Computed values

Calculations on monoclinic Au5Ge2 in C2/c with DFT-r2SCAN yield an average Bader volume per Au atom of 20.4 Å^3 and an average Bader volume per Ge atom of 15.5 Å^3. Calculations on rhombohedral Ca3Pd7In2 in R-3m with DFT-r2SCAN yield an average Bader volume per Ca atom of 14.4 Å^3, an average Bader volume per Pd atom of 22.1 Å^3 and an average Bader volume per In atom of 18.7 Å^3. With r2SCAN+U, we obtain for SrMnF4 in I41/a an average Bader volume per Sr atom of 15.9 Å^3, an average Bader volume per Mn atom of 11.2 Å^3 and an average Bader volume per F atom of 15.2 Å^3. Calculations on monoclinic Au4GaGe in P2/m with DFT-r2SCAN yield an average Bader volume per Au atom of 20.1 Å^3, an average Bader volume per Ga atom of 13.0 Å^3 and an average Bader volume per Ge atom of 15.0 Å^3.